Calculations on Ru3AlSb4 (space group #10) with r²SCAN+rVV10 yield a volume of the conventional unit cell (16 atoms) of 309.0 Å³. With EAM (force field), we obtain for CoAu3Al6 (space group P3m1) a volume of the conventional unit cell of 181.9 Å³, a number of atoms in the cell of 10 and a volume per atom of 18.19 Å³. Calculations on Li2PtIn (space group #216) with r²SCAN yield a volume of the conventional unit cell of 253.3 Å³ and a number of atoms in the cell of 16. Calculations on MoRhSi (space group #62) with r²SCAN yield a volume of the conventional unit cell (Z = 4) of 167.3 Å³. Calculations on Fe4Al3 (space group I4/mmm) with r²SCAN yield a volume of the conventional unit cell (Z = 2) of 174.6 Å³. With r²SCAN, we obtain for magnesium carbonate (space group #150) a volume of the conventional unit cell of 141.3 Å³ and a number of formula units Z of 3. With r²SCAN+rVV10, we obtain for RbClF2 (space group #123) a volume of the conventional unit cell (Z = 1) of 85.24 Å³. With PET-OMat-S (machine-learned potential), we obtain for CoPd3Au2Sn8 (space group #6) a volume of the conventional unit cell (14 atoms) of 307.9 Å³. Calculations on Si3CO8 (space group C2) with r²SCAN yield a volume of the conventional unit cell (Z = 2) of 277.4 Å³. Calculations on A15 Nb3Pb (space group Pm-3n) with HSEsol yield a volume of the conventional unit cell of 148.0 Å³ and a number of atoms in the cell of 8. Calculations on ZnSiN2 (space group P3m1) with PET-MAD-S 1.6+D3(BJ) (machine-learned potential) yield a volume of the conventional unit cell of 41.26 Å³, a number of atoms in the cell of 4 and a volume per atom of 10.31 Å³. With r²SCAN, we obtain for B3Al3As2Sb4 (space group #156) a volume of the conventional unit cell (Z = 1) of 264.7 Å³ and a volume per atom of 22.06 Å³. Calculations on Pb7Sn3 (space group #12) with HSEsol yield a volume of the conventional unit cell of 576.3 Å³, a number of atoms in the cell of 20 and a volume per atom of 28.82 Å³. Calculations on SrBaHf2O6 (space group #123) with GGA-PBEsol yield a volume of the conventional unit cell of 140.4 Å³ and a number of atoms in the cell of 10. Calculations on CoAlO3 (space group Pna21) with r²SCAN yield a volume of the conventional unit cell (Z = 4) of 165.4 Å³. Calculations on RbNaMgZnAs2 (space group #25) with BLYP yield a volume of the conventional unit cell of 168.7 Å³ and a number of formula units Z of 1.